Simulation summary

With r2SCAN+rVV10, we obtain for Bi7GdGe7MnTe20 [Cm, monoclinic] a cell volume V (Z = 2) of 2243 Å³.
Calculations on Br5FePb [C2/c, monoclinic] with r2SCAN+U+rVV10 yield a unit-cell volume (28 atoms) of 1034 Å³.
Calculations on AlGaP2 [Cm, monoclinic] with HISS yield a unit-cell volume of 322.9 Å³, a number of formula units Z of 4 and a volume per atom of 20.18 Å³.
Calculations on GeS7Sb4 [P-3m1, trigonal] with rev-vdW-DF2 yield a conventional cell volume (12 atoms) of 282.3 Å³.
With DFT-LDA, we obtain for CaPSr [P2/m, monoclinic] a unit-cell volume of 213.5 Å³, a number of atoms in the cell of 6 and a volume per atom of 35.59 Å³.
Calculations on InNb6Te8 [P-3] with r2SCAN+rVV10 yield a unit-cell volume (15 atoms) of 364.9 Å³.
Calculations on Al2NbO8V [Pmma, orthorhombic] with HSE06 hybrid DFT yield a cell volume V (Z = 2) of 275.2 Å³.
With r2SCAN+rVV10, we obtain for In2Te5V2 [P63/mmc, hexagonal] a unit cell volume (Z = 2) of 547.0 Å³.
Calculations on FeNiO2 [P4/mmm, tetragonal] with SevenNet-l3i5 (machine-learned potential) yield a conventional cell volume (4 atoms) of 40.15 Å³.
Calculations on CuGe3Sc3 [C2/m, monoclinic] with r2SCAN meta-GGA yield a cell volume of 500.6 Å³, a number of formula units Z of 4 and a volume per atom of 17.88 Å³.
Calculations on CdS2Sc [R-3m, rhombohedral] with AM05 yield a unit cell volume (hexagonal axes) of 234.3 Å³, a number of formula units Z of 3 and a volume per atom of 19.52 Å³.
Calculations on Tl3FeI5 [Ibam] with r2SCAN+U+rVV10 yield a unit cell volume of 1329 Å³ and a number of atoms in the cell of 36.
With DFT (PBE), we obtain for Al5As5Ga2P2 [R3m, rhombohedral] a volume of the conventional unit cell (hexagonal axes) of 957.6 Å³ and a number of formula units Z of 3.
Calculations on INaO6Ra2 [Fm-3m, cubic] with HSE06 hybrid DFT yield a volume of the unit cell (40 atoms) of 612.8 Å³.
Calculations on LiGaO2 [I-42d] with DFT (PBEsol) yield a volume of the conventional unit cell of 172.2 Å³ and a number of atoms in the cell of 16.
Calculations on double perovskite F6InK2Li with PET-MAD-S 1.6 (machine-learned potential) yield a unit cell volume of 552.8 Å³, a number of atoms in the cell of 40 and a volume per atom of 13.82 Å³.
Calculations on AuHfSc2 [P4/mmm, tetragonal] with DFT (PBEsol) yield a unit cell volume (4 atoms) of 81.97 Å³.
Calculations on Co15Mn2Pr2 [R-3m, rhombohedral] with r2SCAN meta-GGA yield a unit cell volume (hexagonal axes) of 759.2 Å³ and a number of atoms in the cell of 57.
With r2SCAN+D3(BJ), we obtain for C2H6Zn [P21/c, monoclinic] a cell volume of 333.3 Å³ and a number of formula units Z of 4.
With r2SCAN meta-GGA, we obtain for O4SiZr [Cmmm, orthorhombic] a conventional cell volume of 123.6 Å³ and a number of atoms in the cell of 12.
With DFT (PBEsol), we obtain for Cu3SbSe4 [Fmm2] a cell volume (32 atoms) of 710.4 Å³ and a volume per atom of 22.20 Å³.
Calculations on CoNi5Pd2 [Immm] with r2SCAN meta-GGA yield a cell volume V (Z = 2) of 190.4 Å³.
With r2SCAN+U, we obtain for CuFeO6Y2 [P21/c, monoclinic] a unit-cell volume of 220.0 Å³ and a number of formula units Z of 2.
With r2SCAN meta-GGA, we obtain for NaRh2Sb2 [I4/mmm] a unit cell volume (Z = 2) of 223.0 Å³.